Calculated properties

At the DFT-r2SCAN level, Rh<sub>2</sub>Pt<sub>9</sub>Zn (P4/mmm, No. 123) shows a net magnetic moment μ of 0.00 Bohr magnetons per atom.
According to DFT-r2SCAN, SrCuGe (I4<sub>1</sub>md, No. 109) has a modulus of the copper nuclear quadrupole coupling e²Qq/h of 38.0 MHz, a highest Cu NQR frequency of 19.2 MHz, a V<sub>zz</sub> at the Ge nucleus of 4.92 ×10²¹ V/m², an EFG asymmetry parameter η at the Ge site of 0.54, a modulus of the germanium nuclear quadrupole coupling e²Qq/h of 23.3 MHz and a highest Ge NQR frequency of 3.80 MHz.
At the DFT-r2SCAN level, sulvanite-type copper tantalum sulfide (P-43m, No. 215) shows a gravimetric heat capacity at constant volume (298 K) of 0.361 J g⁻¹ K⁻¹.
According to DFT-PBEsol, the (131) surface of Ta5V (Cmmm) has a work function Φ of 4.81 eV.